Simulation summary

Crystal & Space group & Case & Theory & Density of states mass of all valleys at 300 K [m_e] & Effective density of states at 300 K [×10¹⁹ per cm³] & Modelled Seebeck coefficient at 1e18 per cm3 at 300 K [μV/K] & Modelled highest power factor at 300 K [μW/(cm K²)] & Electronic permittivity & Static permittivity \\
\hline
1T-ZrS2 & P-3m1 & holes & PBEsol on HSE06 bands + spin-orbit coupling & 2.8 & 12 & 540 & 8.0 & 8.20 & 37.3 \\